Simulation summary

- TbCo2Si in Pnma: PBE unit cell volume 239.7 Å³, number of formula units Z 4
- Sr<sub>2</sub>AlSbO<sub>6</sub> in I4/m: HSE06 volume of the unit cell (Z = 2) 233.6 Å³, volume per atom 11.68 Å³
- InGeSiP in Pmm2: r2SCAN+rVV10 cell volume V (Z = 3) 277.9 Å³, volume per atom 23.16 Å³
- Nb<sub>3</sub>Ir in Pm-3n: PET-MAD-S 1.6 (machine-learned potential) cell volume (Z = 2) 136.7 Å³
- Zn<sub>2</sub>InAl<sub>3</sub>O<sub>8</sub> in Cm: SevenNet-l3i5 (machine-learned potential) unit cell volume 303.0 Å³, number of formula units Z 2
- Cs<sub>2</sub>RbAsF<sub>6</sub> in Fm-3m: LDA conventional cell volume 775.3 Å³, number of atoms in the cell 40
- V<sub>4</sub>CoC<sub>4</sub> in I4/mmm: r2SCAN conventional cell volume 168.3 Å³, number of formula units Z 2
- strontium lutetium oxide in Fd-3m: r2SCANh cell volume (56 atoms) 885.4 Å³, volume per atom 15.81 Å³
- ZnPd<sub>2</sub>In in Fm-3m: GAM cell volume V 269.0 Å³, number of atoms in the cell 16
- Hf<sub>6</sub>FeGe<sub>2</sub> in P-62m: r2SCAN unit cell volume 171.9 Å³, number of formula units Z 1
- Ba<sub>3</sub>Ti<sub>2</sub>O<sub>7</sub> in Imm2: r2SCAN unit cell volume (24 atoms) 344.1 Å³
- MgCuO2 in P-6m2: PBEsol conventional cell volume (Z = 1) 43.13 Å³, volume per atom 10.78 Å³